Task: estimate the r²SCAN result for Hf3Co2Zn3 in P-62m.
Answer: net magnetic moment μ 0.00 μB per atom

Q: What does r²SCAN give for hexagonal Hf2MnNi3 in P6_3/mmc?
A: The net magnetic moment μ is 0.00 μB per atom.

Q: What does HSE give for monoclinic Cs3CoFe3O8 in Cc?
A: The net magnetic moment μ is 0.00 μB per atom.

Q: What does r²SCAN give for SrBi2Ti2Nb2O12 in P-4m2?
A: The net magnetic moment μ is 0.00 μB per atom.

Q: What does r²SCAN give for tetragonal Sc4Mg3Ag3 in P4/nmm (remark: the magnetic order is undecided)?
A: The net magnetic moment μ is 0.00 μB per atom.

Task: estimate the r²SCAN result for monoclinic CrSO4 in C2/c.
Answer: net magnetic moment μ 0.67 μB per atom

Task: estimate the r2SCAN+U+rVV10 result for monoclinic CsMgMnCl6 in C2.
Answer: net magnetic moment μ 0.44 μB per atom

Q: What does r²SCAN give for Co2VGa in P4/mmm?
A: The net magnetic moment μ is 0.55 μB per atom.
In experiments on Co2VGa (L2_1, Fm-3m), the saturation moment per atom is 0.487 μB.

Q: What does r2SCAN+U give for triclinic FeSiF6 in P-1?
A: The net magnetic moment μ is 0.00 μB per atom.

Task: estimate the HSE result for orthorhombic Cu2ZnBSe3Br in Pmn2_1.
Answer: net magnetic moment μ 0.00 μB per atom

Q: What does r²SCAN give for EuF2 in Fm-3m?
A: The net magnetic moment μ is 2.33 μB per atom.

Q: What does r2SCAN+D3 give for alpha-Fe2O3 in R-3c (remark: in its own antiferromagnetic order)?
A: The net magnetic moment μ is 0.00 μB per atom.
Experimentally, Fe2O3 (R-3c) has a saturation moment per atom of 0.002 μB (α (hematite), in a saturating field, along perpendicular to [111], weak ferromagnetic moment of canted antiferromagnet).